crystal  space group  functional  remark  result
CaYO(BO3)  R32  r2SCAN  -  unit cell volume (hexagonal axes) 784.3 Å³; number of formula units Z 9
Na2CeYF8  I-4m2  r2SCAN+U  -  unit cell volume 332.9 Å³; number of atoms in the cell 24; volume per atom 13.87 Å³
germanium disulphide  Pnnm  LDA  -  cell volume 119.2 Å³; number of formula units Z 2
NaSrPS4  P21/m  r2SCAN+rVV10  -  cell volume V (14 atoms) 337.1 Å³
Co2Pd2Zn9  I-43m  r2SCAN  -  conventional cell volume (52 atoms) 727.5 Å³
B1 rubidium chloride  -  r2SCAN+rVV10  -  cell volume V (8 atoms) 280.6 Å³
LuSc3HfN4  Cm  r2SCAN  -  cell volume V 239.2 Å³; number of atoms in the cell 18; volume per atom 13.29 Å³
CsRb4SnP3  P21/c  r2SCAN+rVV10  -  conventional cell volume 1220 Å³; number of atoms in the cell 36; volume per atom 33.89 Å³
Ba3Ag3AlCd2Ge6  F222  PET-OMAD-S (machine-learned potential)  -  cell volume (Z = 4) 1359 Å³; volume per atom 22.65 Å³
K3H2Br  P-3m1  PBEsol  -  cell volume 159.5 Å³; number of atoms in the cell 6
B2NSb  P-6m2  rev-vdW-DF2  -  unit-cell volume 62.80 Å³; number of formula units Z 1; volume per atom 15.70 Å³
tetraphosphorus trisulfide  R3m  r2SCAN+rVV10  -  unit cell volume (hexagonal axes) 505.1 Å³; number of atoms in the cell 21
K2CuSnCl5  Cmc21  r2SCAN+rVV10  -  unit cell volume (36 atoms) 917.6 Å³
Zr4Ag3In  P4/mmm  HSE06  -  volume of the unit cell 162.5 Å³; number of atoms in the cell 8
Sr2CaGaN3  P4/mmm  r2SCAN0  -  unit-cell volume (7 atoms) 128.6 Å³
platinum monoboride  P-3m1  SevenNet-0 (machine-learned potential)  doubtful: it relaxed to a cell whose proportions differ from the given one's by over 8%  cell volume (4 atoms) 46.07 Å³
Ti2Ta3WC3  P3m1  rev-vdW-DF2  -  volume of the conventional unit cell 119.0 Å³; number of atoms in the cell 9
YRhGe3  I4mm  HSE06  -  volume of the unit cell (Z = 2) 187.4 Å³
PrH2Cl  R-3m  r2SCAN+rVV10  -  conventional cell volume (hexagonal axes, 24 atoms) 396.7 Å³
KLaRu2O6  P4/mmm  PBEsol  doubtful  conventional cell volume (10 atoms) 119.2 Å³
YRu2GeSi  I4mm  HSE06  -  unit cell volume (10 atoms) 169.2 Å³
LiAgSc2S4  I-4  PET-MAD-S 1.6 (machine-learned potential)  -  conventional cell volume (16 atoms) 376.8 Å³
cubic rubidium tetrahydridoborate  F-43m  r2SCAN+rVV10  -  unit cell volume (Z = 4) 323.0 Å³; volume per atom 13.46 Å³
RhCoCuAl3  Amm2  PET-OMat-S (machine-learned potential)  -  unit cell volume 154.4 Å³; number of atoms in the cell 12; volume per atom 12.86 Å³